DFT results

Within PBEsol, Ir2Co5NiGe4 [No. 42] is found to have a unit cell volume (48 atoms) of 601.2 Å³ and a volume per atom of 12.53 Å³.